Calculated properties

At the r²SCAN level, the (100) surface of elpasolite Rb2NaYF6 in Fm-3m (ending in half a plane of Rb2F2 over NaYF4) shows a F surface-atom displacement along the outward normal, referenced to the slab center of 0.09 Å and a Rb surface-atom displacement along the outward normal, referenced to the slab center of -0.25 Å.